Calculated properties

trigonal MgRh₃In₂ (space group P3̄m1, No. 164); r2SCAN; K_0: 160 GPa
orthorhombic Ti₂WAl₃ (space group Cmmm, No. 65); HSE06; K_0: 145 GPa